Simulation summary

crystal  space group  case  method  remark  result
CaAlB3O7  Cmme  electrons  HSE06 + spin-orbit coupling  -  thermoelectric power (TEP) at 600 K with doping of 1e+18 per cubic centimetre -563 μV K⁻¹; thermoelectric power (TEP) at 600 K with doping of 1e+19 per cubic centimetre -366 μV K⁻¹; thermoelectric power (TEP) at 600 K with doping of 1e+20 per cubic centimetre -182 μV K⁻¹; thermoelectric power (TEP) at 600 K with doping of 1e+21 per cubic centimetre -63 μV K⁻¹
Ba2MgUO6  Fm-3m  holes  HSE06 + spin-orbit coupling  The holes are so heavy that they may hop rather than move in bands, which the calculation assumes  thermoelectric power (TEP) at 600 K with doping of 1e+18 per cubic centimetre 842 μV K⁻¹; thermoelectric power (TEP) at 600 K with doping of 1e+19 per cubic centimetre 644 μV K⁻¹; thermoelectric power (TEP) at 600 K with doping of 1e+20 per cubic centimetre 445 μV K⁻¹; thermoelectric power (TEP) at 600 K with doping of 1e+21 per cubic centimetre 243 μV K⁻¹
AsP3  Cm  electrons in the conduction band  HSE06 + spin-orbit coupling  -  thermoelectric power (TEP) at 600 K with doping of 1e+18 per cubic centimetre -512 μV K⁻¹; thermoelectric power (TEP) at 600 K with doping of 1e+19 per cubic centimetre -403 μV K⁻¹; thermoelectric power (TEP) at 600 K with doping of 1e+20 per cubic centimetre -218 μV K⁻¹; thermoelectric power (TEP) at 600 K with doping of 1e+21 per cubic centimetre -78 μV K⁻¹
InGeTe3  R-3  electrons  r²SCAN + spin-orbit coupling  The undoped crystal's own electrons and holes change the coefficient by 10 μV/K or more up to 10¹⁹ per cm³ at 900 K, and the second set's often at heavier doping and lower temperature too. Those values hang on the gap, and on giving electrons and holes the same relaxation time. r2SCAN usually makes a gap too narrow. HSE06 gives these bands a gap of 0.95 eV  thermoelectric power (TEP) at 600 K with doping of 1e+18 per cubic centimetre -599 μV K⁻¹; thermoelectric power (TEP) at 600 K with doping of 1e+19 per cubic centimetre -406 μV K⁻¹; thermoelectric power (TEP) at 600 K with doping of 1e+20 per cubic centimetre -218 μV K⁻¹; thermoelectric power (TEP) at 600 K with doping of 1e+21 per cubic centimetre -65 μV K⁻¹
HKO3Se  P-1  electrons in the conduction band  HSE06 + spin-orbit coupling  -  thermoelectric power (TEP) at 600 K with doping of 1e+18 per cubic centimetre -698 μV K⁻¹; thermoelectric power (TEP) at 600 K with doping of 1e+19 per cubic centimetre -499 μV K⁻¹; thermoelectric power (TEP) at 600 K with doping of 1e+20 per cubic centimetre -304 μV K⁻¹; thermoelectric power (TEP) at 600 K with doping of 1e+21 per cubic centimetre -128 μV K⁻¹
Zr3Sn2S8  C2/m  electrons  r²SCAN + spin-orbit coupling  The undoped crystal's own electrons and holes change the coefficient by 10 μV/K or more up to 10¹⁸ per cm³ at 600 K and up to 10¹⁹ at 900 K, and the second set's often at heavier doping and lower temperature too. Those values hang on the gap, and on giving electrons and holes the same relaxation time. r2SCAN usually makes a gap too narrow. HSE06 gives these bands a gap of 1.03 eV  thermoelectric power (TEP) at 600 K with doping of 1e+18 per cubic centimetre -556 μV K⁻¹; thermoelectric power (TEP) at 600 K with doping of 1e+19 per cubic centimetre -392 μV K⁻¹; thermoelectric power (TEP) at 600 K with doping of 1e+20 per cubic centimetre -215 μV K⁻¹; thermoelectric power (TEP) at 600 K with doping of 1e+21 per cubic centimetre -90 μV K⁻¹
SeS  P1  holes  r²SCAN + spin-orbit coupling  -  thermoelectric power (TEP) at 600 K with doping of 1e+18 per cubic centimetre 667 μV K⁻¹; thermoelectric power (TEP) at 600 K with doping of 1e+19 per cubic centimetre 469 μV K⁻¹; thermoelectric power (TEP) at 600 K with doping of 1e+20 per cubic centimetre 276 μV K⁻¹; thermoelectric power (TEP) at 600 K with doping of 1e+21 per cubic centimetre 106 μV K⁻¹
Bi2O4Zn  C2/m  hole transport  HSE06 + spin-orbit coupling  -  thermoelectric power (TEP) at 600 K with doping of 1e+18 per cubic centimetre 644 μV K⁻¹; thermoelectric power (TEP) at 600 K with doping of 1e+19 per cubic centimetre 446 μV K⁻¹; thermoelectric power (TEP) at 600 K with doping of 1e+20 per cubic centimetre 255 μV K⁻¹; thermoelectric power (TEP) at 600 K with doping of 1e+21 per cubic centimetre 110 μV K⁻¹
AgO6SbTe  P-31c  hole transport  HSE06 + spin-orbit coupling  -  thermoelectric power (TEP) at 600 K with doping of 1e+18 per cubic centimetre 810 μV K⁻¹; thermoelectric power (TEP) at 600 K with doping of 1e+19 per cubic centimetre 612 μV K⁻¹; thermoelectric power (TEP) at 600 K with doping of 1e+20 per cubic centimetre 413 μV K⁻¹; thermoelectric power (TEP) at 600 K with doping of 1e+21 per cubic centimetre 212 μV K⁻¹
CdO  Fm-3m  electrons  HSE06 + spin-orbit coupling  -  thermoelectric power (TEP) at 600 K with doping of 1e+18 per cubic centimetre -355 μV K⁻¹; thermoelectric power (TEP) at 600 K with doping of 1e+19 per cubic centimetre -171 μV K⁻¹; thermoelectric power (TEP) at 600 K with doping of 1e+20 per cubic centimetre -51 μV K⁻¹
AlS5Sr2Y  Cmc2_1  hole transport  r²SCAN + spin-orbit coupling  -  thermoelectric power (TEP) at 600 K with doping of 1e+18 per cubic centimetre 635 μV K⁻¹; thermoelectric power (TEP) at 600 K with doping of 1e+19 per cubic centimetre 437 μV K⁻¹; thermoelectric power (TEP) at 600 K with doping of 1e+20 per cubic centimetre 248 μV K⁻¹; thermoelectric power (TEP) at 600 K with doping of 1e+21 per cubic centimetre 109 μV K⁻¹
ClF6Na3Sn2  R-3c  electrons in the conduction band  r²SCAN + spin-orbit coupling  -  thermoelectric power (TEP) at 600 K with doping of 1e+18 per cubic centimetre -659 μV K⁻¹; thermoelectric power (TEP) at 600 K with doping of 1e+19 per cubic centimetre -461 μV K⁻¹; thermoelectric power (TEP) at 600 K with doping of 1e+20 per cubic centimetre -263 μV K⁻¹; thermoelectric power (TEP) at 600 K with doping of 1e+21 per cubic centimetre -90 μV K⁻¹
S3SbSc  P2_1/m  hole transport  HSE06 + spin-orbit coupling  -  thermoelectric power (TEP) at 600 K with doping of 1e+18 per cubic centimetre 528 μV K⁻¹; thermoelectric power (TEP) at 600 K with doping of 1e+19 per cubic centimetre 331 μV K⁻¹; thermoelectric power (TEP) at 600 K with doping of 1e+20 per cubic centimetre 150 μV K⁻¹; thermoelectric power (TEP) at 600 K with doping of 1e+21 per cubic centimetre 37 μV K⁻¹
Hf2N4Zr  Cmcm  electrons in the conduction band  r²SCAN + spin-orbit coupling  The undoped crystal's own electrons and holes change the coefficient by 10 μV/K or more up to 10¹⁸ per cm³ at 300 K, up to 10¹⁹ at 600 K and up to 10²⁰ at 900 K, and the second set's often at heavier doping and lower temperature too. Those values hang on the gap, and on giving electrons and holes the same relaxation time. r2SCAN usually makes a gap too narrow. HSE06 gives these bands a gap of 0.72 eV  thermoelectric power (TEP) at 600 K with doping of 1e+18 per cubic centimetre -105 μV K⁻¹; thermoelectric power (TEP) at 600 K with doping of 1e+19 per cubic centimetre -220 μV K⁻¹; thermoelectric power (TEP) at 600 K with doping of 1e+20 per cubic centimetre -154 μV K⁻¹; thermoelectric power (TEP) at 600 K with doping of 1e+21 per cubic centimetre -43 μV K⁻¹
O5Sr2W  Pnma  electrons in the conduction band  r²SCAN + spin-orbit coupling  -  thermoelectric power (TEP) at 600 K with doping of 1e+18 per cubic centimetre -726 μV K⁻¹; thermoelectric power (TEP) at 600 K with doping of 1e+19 per cubic centimetre -528 μV K⁻¹; thermoelectric power (TEP) at 600 K with doping of 1e+20 per cubic centimetre -329 μV K⁻¹; thermoelectric power (TEP) at 600 K with doping of 1e+21 per cubic centimetre -123 μV K⁻¹
O7Pt2Sc2  Fd-3m  electrons in the conduction band  HSE06 + spin-orbit coupling  -  thermoelectric power (TEP) at 600 K with doping of 1e+18 per cubic centimetre -642 μV K⁻¹; thermoelectric power (TEP) at 600 K with doping of 1e+19 per cubic centimetre -444 μV K⁻¹; thermoelectric power (TEP) at 600 K with doping of 1e+20 per cubic centimetre -250 μV K⁻¹; thermoelectric power (TEP) at 600 K with doping of 1e+21 per cubic centimetre -87 μV K⁻¹